According to r2SCAN shifted to the HSE06 gap, ErNaP2S6 [P-1, triclinic] has a refractive index at long wavelengths of 2.29, an electronic permittivity of 5.26, a refractive index at 589 nm of 2.39, a birefringence at long wavelengths of 0.209, a birefringence at 589 nm of 0.233 and a Abbe number of 18. According to LDA, C30H15IN9 [P1, triclinic] (pressurized to 1 GPa) has a magnetic moment of 0.00 μB/atom. According to r2SCAN, AgCoSn4 [C2/c, monoclinic] has a states at the Fermi level of 0.46 per eV per atom. At the r2SCAN+rVV10 level, P-3m1 Ge2Sb2Te5(0001) on Fm-3m CaF2(111) shows a work of separation of 0.21 J/m², a shortest distance across of 3.19 Å and an interface dipole of 0.22 eV. According to r2SCAN, Bi2CdGa [Fm-3m, cubic] has a calculated band gap of 0.00 eV. According to RS-DDH, BeRbSb [P6_3/mmc, hexagonal] has a calculated band gap of 1.32 eV. According to r2SCAN, Cu3InO6 [Cmmm, orthorhombic] has a formation energy of -0.89 eV/atom. At the HSE06 level, SrVO3 [P4/mbm] shows an electronic permittivity of 5.79, a refractive index of 2.41, a birefringence of 0.081, a reflectance below the gap of 0.171 and an electronic polarisability of 8.44 Å³ per formula unit.